DFT results

r²SCAN gives monoclinic MnNiBiTlO₆ (space group Pc, monoclinic) a conventional cell volume of 224.2 Å³ and a number of formula units Z of 2. PBEsol predicts that BaCaRuAlO6 (space group F-43m) (remark: not the ground state) has a conventional cell volume of 458.4 Å³ and a number of formula units Z of 4. PBEsol predicts that tetragonal MnBaSb₂ (space group P4/nmm, tetragonal) has a conventional cell volume (Z = 2) of 230.4 Å³. HSE06 predicts that monoclinic GaHg₂AgSeS₃ (space group Cm, monoclinic) has a conventional cell volume (16 atoms) of 394.6 Å³.